Simulation summary

With SCAN, we obtain for CuLaOS [P4/nmm] a unit cell volume of 133.9 Å³ and a number of atoms in the cell of 8.
With PET-OMAD-S+D3(BJ) (machine-learned potential), we obtain for Si2H6Zn [P21/c] (remark: doubtful: it relaxed to a cell whose proportions differ from the given one's by over 8%) a unit cell volume of 190.9 Å³ and a number of formula units Z of 2.
With MACE-MPA-0 (machine-learned potential), we obtain for La2Ge2S3OCl2 [Pm] a unit cell volume of 305.3 Å³, a number of atoms in the cell of 10 and a volume per atom of 30.53 Å³.
Calculations on GaMgLa [P-62m] with r2SCAN yield a unit cell volume (9 atoms) of 230.2 Å³ and a volume per atom of 25.58 Å³.